- Y₂Ba₂O₅ (No. 123), electrons in the conduction band: r2SCAN + spin-orbit coupling Seebeck coefficient at 600 K (doping 1e+18 per cm³) -543 μV/K, Seebeck coefficient at 600 K (doping 1e+19 per cm³) -346 μV/K, Seebeck coefficient at 600 K (doping 1e+20 per cm³) -162 μV/K, Seebeck coefficient at 600 K (doping 1e+21 per cm³) -46 μV/K
- Ti₁₁SrO₂₀ (No. 2): r2SCAN+U elastic constant (C24) 3.5 GPa, elastic constant (C25) -0.2 GPa, elastic constant (C26) 13.6 GPa, elastic constant (C34) 5.4 GPa, elastic constant (C35) -3.6 GPa, elastic constant (C36) 4.9 GPa